DFT results

compound  symmetry  theory  constant-volume heat capacity at 50 K [J/(mol K)]  constant-volume heat capacity at 100 K [J/(mol K)]  constant-volume heat capacity at 200 K [J/(mol K)]  constant-volume heat capacity at 298 K [J/(mol K)]  constant-volume heat capacity at 600 K [J/(mol K)]  constant-volume heat capacity at 1000 K [J/(mol K)]
C3 Lu2 N6  R-3c  DFT-r2SCAN  37  87  147  179  226  250